* diamond (C), pair made of substitutional S and substitutional B: r²SCAN E_b (positive if bound) for B_C′ + S_C•• → (B_C-S_C)• 2.96 eV, E_b (positive if bound) for B_C′ + S_C• → (B_C-S_C)× 1.66 eV, E_b (positive if bound) for B_C′ + S_C× → (B_C-S_C)′ 0.68 eV
* cubic copper(I) iodide (100)/copper indium telluride (001) interface, coincidence cell 3: r²SCAN+rVV10 shortest interatomic distance across the interface 2.51 angstrom
* Sr2Pd3P3 (Immm): r²SCAN shear modulus G 48.5 GPa, E-modulus 125 GPa, ν 0.29, calculated density 6.37 g/cc, bulk modulus −V(∂P/∂V) 98.3 GPa, elastic anisotropy (universal index) 0.09
* C₂H₈Co₂O₈P₂ (No. 14): r²SCAN+rVV10 energy above the hull (EAH) 43 meV per atom, cohesive energy 4.57 eV per atom, calculated density 2.82 g/cc
* SrAu₂Ge₂ (No. 139): r²SCAN real part of the dielectric constant at a wavelength of 633 nm 6.1, ε_2 at 633 nm 12
* Ti₂Mo₂Rh (No. 139), Hf on the Mo site, substitution level 1/10: MN15-L DOS within ~0.4 eV of E_F 0.555 states/eV per atom
* Ca(OH)Cl (P63mc): r²SCAN mean vibrational wavenumber of the Ca sublattice 197 1/cm, mean vibrational wavenumber of the O sublattice 378 1/cm, mean vibrational wavenumber of the H sublattice 1624 1/cm, mean vibrational wavenumber of the Cl sublattice 152 1/cm
* MgPd9Al2 (P4/mmm): r²SCAN C11 192 GPa, C12 149 GPa, C13 154 GPa, C33 195 GPa, C44 80.1 GPa, C66 77.1 GPa